{"compound": "YAg(SO₄)₂", "space_group": "R3̄, rhombohedral", "method": "DFT-r2SCAN", "O 2p electron count per atom (filled states)": 4.9, "VBM-referenced center of mass of the occupied O 2p partial DOS [eV]": -3.11}
{"compound": "CoMoTe₄", "space_group": "P6₃/mmc, hexagonal", "method": "DFT-r2SCAN", "electron-phonon resistivity at 300 K [μΩ·cm]": 206}
{"compound": "Mn₃CrS₆", "space_group": "R3̄, rhombohedral", "system": "T/K = 300", "method": "DFT-r2SCAN", "third-order force as a percentage of the second-order force for classical thermal displacements": 21, "percent of heat-carrying phonon scattering due to four-phonon processes": 4, "tunnelling contribution as a percentage of thermal conductivity": 13}
{"compound": "Pb₂Sn₂SeTe₃", "space_group": "R3m, rhombohedral", "system": "-0.5% biaxial strain parallel to (0001)", "method": "DFT-PBEsol", "remark": "without LO-TO splitting", "highest optical phonon frequency at Γ [1/cm]": 140}
{"compound": "BaTa₂O₆", "space_group": "Pmma, orthorhombic", "method": "DFT-HSE06", "theoretical bandgap [eV]": 4.1, "measured": "BaTa2O6 (orthorhombic): band gap = 4.1 eV"}
{"compound": "Cu₂PuBr₈", "space_group": "C2/m, monoclinic", "method": "r2SCAN+rVV10 shifted to the HSE06 gap", "theoretical optical absorption onset relative to Eg [eV]": 0.14, "energy at which direct absorption first reaches 10 per micrometre [eV]": 1.55, "maximum theoretical PV efficiency for a 0.5-micrometer-thick absorber (direct absorption only) [%]": 29.9}
{"compound": "La₂Au₂Zn₃", "space_group": "C2/m, monoclinic", "method": "DFT-r2SCAN", "unscreened plasma frequency [eV]": 3.74, "Fermi-surface rms average of vF [×10⁵ m/s]": 4.81, "ρλ [×10⁻¹⁶ Ω m²]": 18.4, "minimum unscreened plasma frequency [eV]": 3.29, "largest principal plasma frequency [eV]": 4.08, "ρ0λ along the best axis [×10⁻¹⁶ Ω m²]": 16.4}
{"compound": "TiSn₉O₂₀", "space_group": "C2/m, monoclinic", "method": "DFT-r2SCAN", "volume per atom [Å³/atom]": 12}
{"compound": "AuAg₂S₂", "space_group": "C2/m, monoclinic", "method": "DFT-HSE06", "remark": "doubtful: it includes the strain energy of another functional's geometry", "E_f [eV/atom]": 0.0}
{"compound": "Hf₉Pd₁₁", "space_group": "I4/m, tetragonal", "system": "in the unit cell of Hf₉Ni₁₁", "method": "DFT-HSE06", "D(E) averaged from about 0.4 eV below to about 0.4 eV above EF [states/eV per atom]": 0.485}
{"compound": "MgNiSn₂", "space_group": "Cmcm, orthorhombic", "method": "DFT-r2SCAN", "Vzz at the Mg nucleus [×10²¹ V/m²]": -1.38, "asymmetry parameter of the electric field gradient at Mg": 0.85, "Mg quadrupolar coupling magnitude [MHz]": 6.65, "position of the highest-frequency peak in the magnesium NQR spectrum [MHz]": 1.80, "Vzz at the Ni nucleus [×10²¹ V/m²]": -0.66, "asymmetry parameter of the electric field gradient at Ni": 0.15}
{"compound": "KFeAs₂O₇", "space_group": "P1̄, triclinic", "method": "r2SCAN+U", "E_above_hull [meV per atom]": 0.0, "mass density [g/cm^3]": 3.77, "measured": "density = 3.799 g/cm³ (single crystal, calculated from X-ray cell, X-ray diffraction)"}